First-principles data

DFT (PBEsol) predicts that tetragonal Cd3SeSn2Te4 (I4mm) (remark: without LO-TO splitting) has a maximum zone-center phonon frequency (no LO-TO splitting) of 151 cm-1.
r²SCAN shifted to the HSE06 gap predicts that monoclinic ordered In0.5Ga0.5F2 (C2/c) has a refractive index at 589 nm normal to the bc plane of 1.80, a refractive index nb at 589 nm of 1.93 and an index of refraction along c at a wavelength of 589 nm of 2.07.
DFT (r2SCAN) gives tetragonal GaMnPd5 (P4/mmm) a minimum Pd–Ga interatomic distance of 2.50 Å, a minimum Mn–Pd interatomic distance of 2.76 Å and a dNN(Pd–Pd) of 2.76 Å.
PBEsol on HSE06 bands gives conduction-band electrons in hexagonal GaS a phonon cutoff energy of 45 meV.
G0W0 with the Bethe-Salpeter equation (from r²SCAN) predicts that alpha-Al2O3 (R-3c) has a theoretical optical band gap (G0W0-BSE) of 9.22 eV, a G0W0-BSE energy of the first direct exciton of 9.22 eV and a lowest singlet exciton binding energy based on G0W0 quasiparticle energies of 0.483 eV. In experiments on it, the band gap is 9.1 eV (corundum, 300 K, normal-incidence specular reflectance).
DFT (r2SCAN) predicts that monoclinic AgKS2SeZr (P2_1/m) has a zz component of the K electric-field-gradient tensor in its principal axis system of -0.79 ×10²¹ V/m², a ηQ(K) of 0.80, an absolute value of eQV_zz/h at the potassium nucleus of 1.15 MHz, a maximum potassium nuclear quadrupole resonance (NQR) frequency of 0.636 MHz, a zz component of the Ag electric-field-gradient tensor in its principal axis system of -1.15 ×10²¹ V/m² and a ηQ(Ag) of 0.33.
r²SCAN+rVV10 predicts that SrRhBi (Pnma) has a formation energy per atom of -0.6 eV/atom.
DFT (r2SCAN) predicts that monoclinic CCs3O8V (Cm) (for T = 300 K) has a force from third-order IFCs as % of that from second-order IFCs at classical thermal displacements of 16.
N12 gives Cr3Si-type Mo3Sn a formation energy per atom of -0.1 eV/atom.
OFR2 gives monoclinic SbSe3Te (P2_1/m) (under 6 GPa pressure) an optical reflectance for 589 nm light of 60.16 %, a RI at 589 nm of 4.646, a k at 589 nm of 3.844, a RI at 193 nm of 1.007 and a k at 193 nm of 1.698.
DFT (r2SCAN) predicts that VRh6Ir (P4/mmm) has an ε2^inter(0.5 eV) of 193, an ε2^inter(0.75 eV) of 118, an ε2^inter(1 eV) of 76, an ε2^inter(1.25 eV) of 63, an ε2^inter(1.5 eV) of 60 and an ε2^inter(2 eV) of 45.
r²SCAN+rVV10 predicts that monoclinic Zn(HSeO3)2·2H2O (P2_1/c) has a modulus of rigidity of 16.7 GPa, a Young's modulus E of 41.3 GPa, a Poisson ratio of 0.24, a density of 3.43 g cm⁻³, a bulk modulus of 23.7 GPa and a universal anisotropy index A^U of 2.6. In experiments on Zn(HSeO3)2·2H2O (P21/c), the density is 3.212 g/cm³ (directly measured density).